[DFT-HSE06] SiC [P63mc], Ga migration by the interstitial mechanism, 4H, charge +1: ΔEm for migration in the (0 0 1) plane = 1.79 eV
[DFT-HSE06] Y3Al5O12 [Ia-3d], C migration by the interstitial mechanism, garnet, charge -2: migration barrier in all three dimensions = 1.39 eV
[RPA+ on r2SCAN's orbitals] BeO, O migration by the vacancy mechanism, wurtzite, charge +2 (remark: not checked against measurements): hopping barrier ΔEm for the shortest site-to-site jump (2.68 Å) = 2.29 eV
[RPA+ on HSE06's orbitals] β-Ga₂O₃, Co interstitial migration, 1+ charge state, unpaired electrons: 2 (remark: this method missed its lab check): migration energy Em parallel to [0 1 0] = 0.07 eV
[DFT-r2SCAN] zinc blende BAs, K interstitial migration, 1+ charge state: migration barrier in all three dimensions = 1.27 eV
[CCSD(T) embedded in RPA+] Si2N2O, F migration by the interstitial mechanism, orthorhombic, charge -1 (remark: this method missed its lab check): migration energy Em parallel to [0 0 1] = 1.01 eV
[DFT-r2SCAN] rock salt ZrN, vacancy-assisted diffusion of substitutional Ag on Zr sites: migration barrier in all three dimensions = 3.32 eV, highest saddle-point energy for solute jumps = 0.44 eV
[DFT-HSE06] Al2O3 [R-3c], Ar migration by the interstitial mechanism, corundum, charge 0 (remark: The lowest form's or the saddle's largest moves, in the smaller cell and then in HSE06, add up to over 0.8 Å, so HSE06's value is less sure): ΔEm for migration in the (0 0 1) plane = 1.18 eV
[RPA+ on r2SCAN's orbitals] monoclinic ZrO₂, Zn interstitial migration, 2+ charge state (remark: this method missed its lab check): ΔEm for migration in the (1 0 0) plane = 2.30 eV
[RPA+ on HSE06's orbitals] bixbyite Sc₂O₃, C interstitial migration, 2- charge state (remark: this method missed its lab check): migration energy for three-dimensional diffusion = 1.78 eV
[RPA+ on r2SCAN's orbitals] rock salt MgO, Ag interstitial migration, 1+ charge state (remark: this method missed its lab check): migration energy for three-dimensional diffusion = 0.12 eV
[DFT-HSE06] anatase TiO₂, Ag interstitial migration, 1+ charge state (remark: this method missed its lab check): migration energy for three-dimensional diffusion = 0.83 eV
[DFT-r2SCAN] CoSi2 [Fm-3m], Pd migration by the vacancy mechanism, fluorite-type, on Co's site, paired with a vacancy of Co: migration barrier in all three dimensions = 2.61 eV, highest saddle-point energy for solute jumps = 2.61 eV
[DFT-r2SCAN] wurtzite GaN, vacancy-assisted diffusion of substitutional As on N sites, 1+ charge state: migration barrier in all three dimensions = 4.38 eV, highest saddle-point energy for solute jumps = 3.10 eV
[DFT-r2SCAN] ZrSiO4 [I41/amd], F migration by the interstitial mechanism, zircon-type, charge -1: E_mig along [0 0 1] = 0.13 eV, upper-bound estimate of the three-dimensional migration energy barrier = 0.38 eV
[DFT-r2SCAN] zinc blende GaP, vacancy-assisted diffusion of substitutional Ti on Ga sites, 2- charge state: migration barrier in all three dimensions = 1.96 eV, highest saddle-point energy for solute jumps = 0.72 eV
[DFT-HSE06] wurtzite AlN, S interstitial migration, neutral charge state: migration barrier in all three dimensions = 1.36 eV
[DFT-r2SCAN] C [Fd-3m], Si migration by the interstitial mechanism, diamond-cubic, charge 0, unpaired electrons: 2 (remark: If the spin changes on the way, to 0 unpaired electrons, the barrier in r2SCAN could be as low as 4.75 eV; If the spin changes on the way, to 0 unpaired electrons, the barrier in HSE06 could be as low as 4.83 eV, or lower if opposite spins part): migration barrier in all three dimensions = 6.55 eV
[RPA+ on r2SCAN's orbitals] In2O3, Sc migration by the vacancy mechanism, bixbyite, on In's site, paired with a vacancy of In, charge -3 (remark: this method missed its lab check): migration energy for three-dimensional diffusion = 2.25 eV
[HSE06 on a learned potential's paths] Sc₂Mn₂O₇ [Fd3̄m], migration of the O vacancy, ion charge: -2, path: the easiest: migration energy barrier = 0.76 eV
[DFT-r2SCAN] zinc blende ZnSe, Be interstitial migration, 2+ charge state (remark: this method missed its lab check): migration energy for three-dimensional diffusion = 1.04 eV
[DFT-r2SCAN] zinc blende ZnTe, B interstitial migration, 1- charge state (remark: this method missed its lab check): migration energy for three-dimensional diffusion = 0.68 eV
[RPA+ on HSE06's orbitals] HfO2, Ti migration by the vacancy mechanism, polar orthorhombic, on Hf's site, paired with a vacancy of Hf, charge -4 (remark: this method missed its lab check): migration energy Em parallel to [0 0 1] = 2.52 eV
[CCSD(T) embedded in RPA+] zinc blende AlAs, Ar interstitial migration, neutral charge state: migration energy for three-dimensional diffusion = 1.19 eV